Formula	Symmetry	Method	Result
rhombohedral NpNaI6	#148	r2SCAN+U	abs(C_Q) for I 443 MHz; maximum iodine nuclear quadrupole resonance (NQR) frequency 131 MHz
orthorhombic CoZn2Br6	#72	r2SCAN+U+rVV10	abs(C_Q) for Co 31.2 MHz; maximum cobalt nuclear quadrupole resonance (NQR) frequency 6.44 MHz